First-principles data

We ran r2SCAN meta-GGA on Sb₂O₅ [No. 43] and found that its cell volume V is 808.9 Å³ and its number of formula units Z is 8.